Simulation summary

HSE06+SOC predicts that the In₀.₇₅Al₀.₂₅As₀.₈₇₅Sb₀.₁₂₅/AlAsSb (Sb content 87.5%) interface, coherently strained to (001)-oriented InP has a conduction band offset (second layer relative to the first layer) of 0.753 eV, a valence band offset (first layer relative to the second layer) of -0.222 eV, a calculated bandgap of the first layer of 0.646 eV and a calculated bandgap of the second layer of 1.18 eV. HSE06+SOC predicts that the InGaSb (In content 56.25%)/In₀.₈₇₅Al₀.₁₂₅As₀.₈₇₅Sb₀.₁₂₅ interface, coherently strained to (001)-oriented Al₀.₇₅Ga₀.₂₅Sb has a conduction band offset (second layer relative to the first layer) of -0.592 eV, a valence band offset (first layer relative to the second layer) of 0.638 eV, a calculated bandgap of the first layer of 0.245 eV and a calculated bandgap of the second layer of 0.291 eV. HSE06+SOC gives the InP/Hg₀.₂₅Cd₀.₁₈₇₅Mg₀.₅₆₂₅S₀.₇₅Te₀.₂₅ interface, coherently strained to (110)-oriented InP (remark: this method failed a lab check: barrier for electrons) a conduction band offset (second layer relative to the first layer) of -0.0173 eV. HSE06+SOC predicts that the InGaAs (In content 87.5%)/In₀.₄₃₇₅Ga₀.₅₆₂₅As₀.₃₁₂₅Sb₀.₆₈₇₅ interface, coherently strained to (001)-oriented In₀.₈₇₅Ga₀.₁₂₅As has a conduction band offset (second layer relative to the first layer) of 0.530 eV, a valence band offset (first layer relative to the second layer) of -0.583 eV, a calculated bandgap of the first layer of 0.341 eV and a calculated bandgap of the second layer of 0.287 eV.